HSE06+D3 predicts that Lu₂Po₂S (space group R3̄m, rhombohedral) has a magnetization M of 0.00 μ_B/atom.

r²SCAN predicts that CsCl-type LuAu has a room-temperature resistivity of 18.0 uOhm cm.

PBEsol gives the neutral Ca self-interstitial in Cd₃Ca (space group Pm3̄m, cubic) (supercell of 32 atoms) an electronic DOS in a window of about ±0.4 eV centered on the Fermi energy of 0.504 states/eV per atom.

r²SCAN gives Cu2Cr2O7Cl2 (space group C2) a magnetization M of 0.00 μ_B/atom.

HSE06 gives LaBr₂F (space group P6₃/mmc, hexagonal) a calculated energy band gap of 4.94 eV.

PBEsol+DMFT at 600 K with a fixed double counting predicts that Zr₄NiS₈ (space group P3m1, trigonal) (double counting: fixed, kelvin: 600) has a magnetic-ion contribution to the states at the poorer edge of the DMFT gap (0 if there is no gap or a wide band sets it) of 0.0 %.

r2SCAN+rVV10 gives Sn₅Sb₂Te₆Se₂ (space group P3̄m1, trigonal) a calculated energy band gap of 0.21 eV.

PBEsol+D3 predicts that 1T-SnSe2 (space group P-3m1) (remark: doubtful: the gap is so narrow that the bands may be inverted) has a harmonic average of the effective mass of holes over crystal directions of 0.467 m_0.